First-principles data

formula; symmetry; functional; conventional cell volume (hexagonal axes, 30 atoms) [Å³]; volume per atom [Å³]
GeTiO3; R-3, rhombohedral; r2SCAN; 431.5; 14.38